* Pb2Mg3Ra (C2/m): r2SCAN mean atomic volume 31.1 Å³/atom
* CaCl2·4H2O (P-1): r²SCAN+rVV10 electron effective mass mn* (density of states) 0.44 m_e, conduction-band effective DOS at 300 K 7.4e+18 per cm³, E_CB2 − E_CB1 1.35 eV, hole effective mass 4.0 m_e, effective hole mass for density of states calculations 6.3 m_e, effective density of states in the valence band at 300 K 4e+20 per cm³
* InMgBa4 (P4/mmm), neutral Mg antisite on the Ba site (MgBa) (13-fold site), supercell size: 24 atoms: HSE06 N(E) within ~0.4 eV of EF 0.838 states/eV per atom
* InPd2SrSi (P4/nmm): r2SCAN lightness (L*) 86, redness (a*) -2, CIELAB b* (+ yellow, − blue) 17, CIELAB chroma C* 17
* Ti2ZrO (Cmmm): r2SCAN DOS(EF) 0.57 per eV per atom
* C13H4O2S5 (P-1): r²SCAN+rVV10 electron effective mass mn* (density of states) 3.8 m_e, conduction-band effective DOS at 300 K 1.8e+20 per cm³, E_CB2 − E_CB1 0.12 eV, hole effective mass 6.7 m_e, effective hole mass for density of states calculations 7.7 m_e, effective density of states in the valence band at 300 K 5.3e+20 per cm³
* CsPbI2F (P4/mmm): r²SCAN+rVV10 mean atomic volume 39.0 Å³/atom
* FeMn2B2 (P4/mbm): r²SCAN+DMFT at 600 K with a fixed double counting daylight transmittance of a 10 nm film of the metal from dynamical mean-field theory 24 %, theoretical paramagnetic-state gap in the dynamical mean-field theory calculation of optical properties 0.0 eV, DMFT optical conductivity integrated up to 0.5 eV, normalized to the band-structure value 86 %, absorption coefficient at a wavelength of 5000 nm from dynamical mean-field theory 32.8 per μm, reflectivity at 5000 nm (DMFT) 86 %, flat-surface solar absorptivity calculated by DMFT 38.6 %
* Y3Cu4Ge2Si2 (Immm): r2SCAN product of resistivity and electron mean free path along the least favourable axis 47.0 ×10⁻¹⁶ Ω m²
* Hf4GeN2 (Cmcm): r2SCAN unscreened intraband plasma energy 3.15 eV, smallest principal Drude plasma energy ħω_p 2.55 eV, lowest plasmon energy 19.09 eV, fraction of incident sunlight absorbed by an opaque specimen 45 %, visible transmittance T_vis at a film thickness of 10 nm 27 %, hyperbolic bandwidth 0.00 eV
* Ho (10-11)/AgCd2GaS4 (100) stack: r²SCAN+rVV10 shortest interatomic distance across the interface 2.63 Å, dipole potential step across the interface -1.13 eV
* Sc4As3Se (Cmmm): r2SCAN ρa(300 K) 17 μΩ-cm, b-axis resistivity at 300 K 16 μΩ-cm, electrical resistivity along the c axis at 300 K 17 μΩ-cm
* AlFe2CrC (P4/mmm): r2SCAN bare plasma frequency ωpl 2.73 eV, root-mean-square Fermi velocity 2.57 ×10⁵ m/s, electrical resistivity times electron MFP 18.0 ×10⁻¹⁶ Ω m², lowest plasma frequency ωp 2.64 eV, largest intraband plasma frequency 2.89 eV, ρλ along the most favorable axis 14.5 ×10⁻¹⁶ Ω m²
* BeTa2Si (P2_1/m): r2SCAN ρ 11.92 g/cm^3, E_compound − E_competing phases -61 meV atom⁻¹, cohesive energy 6.67 eV per atom, total density of states (TDOS) at EF 0.20 per eV per atom
* Ni2Ti2Hf (P4/mbm): r2SCAN Hf 5d partial density of states at the Fermi level per eV per Hf atom 1.03, Ti 3d partial density of states at the Fermi level per eV per Ti atom 0.97, Ni 3d partial density of states at the Fermi level per eV per Ni atom 0.42
* CuYF6 (R-3), evaluated at temperature T = 300 K: r2SCAN κ_lat (a axis) 2.4 W/(m K), lattice thermal conductivity along the b axis 2.4 W/(m K), c-axis lattice thermal conductivity 3.8 W/(m K)
* Rb3Sr3IrO8 (R-3m): r2SCAN total magnetic moment per atom 0.13 μ_B/atom
* ZrHf3S8 (R-3m): r²SCAN+rVV10 and r²SCAN averaged LO-phonon energy ELO 36 meV
* Au3Cu4 (Immm): Eliashberg theory (on r²SCAN's linear response, with PBEsol's spin-orbit correction) Sommerfeld coefficient γ (r2SCAN, SOC-corrected where applicable) 5.52 mJ/(mol K²), anisotropic Migdal–Eliashberg critical temperature Tc (r²SCAN, SOC-corrected where applicable) 0.0 K, electron-phonon mass enhancement parameter λ 0.19, superconducting critical temperature Tc from the isotropic Eliashberg equations 0.0 K, λ × mean-squared phonon energy from r2SCAN (SOC correction included, if any) 37 meV², ω_log (r2SCAN, with any SOC correction) 11.0 meV
* calcium metagermanate garnet, evaluated at temperature T = 600 K: r2SCAN frequency ω at which the normalized cumulative κL of 100 nm grains reaches 50% 69 cm^-1, frequency ω at which the normalized cumulative κL of 100 nm grains reaches 90% 182 cm^-1
* K2PbRh2O6 (C2/m): r2SCAN ΔHf -1.27 eV per atom
* Mn3MoAs3 (P2/m): r²SCAN+rVV10 total magnetic moment per atom 1.00 μ_B/atom
* NbP (101)/BaBiO3 (10-1) stack: r²SCAN+rVV10 shortest interatomic distance across the interface 1.61 Å, dipole potential step across the interface 0.14 eV
* thallium carbonate (Tl2CO3) (C2/m): r²SCAN and r²SCAN+rVV10 ε∞ 4.50, lattice contribution to the permittivity ε_latt 11.5, n 2.12, optical anisotropy Δn 0.240, reflectance R (hν < Eg) 0.129, electronic polarisability 13.2 Å³ per formula unit